AlSnS2 (R-3m) by OFR2 → unit-cell volume (hexagonal axes) 250.1 Å³, number of formula units Z 3, volume per atom 20.84 Å³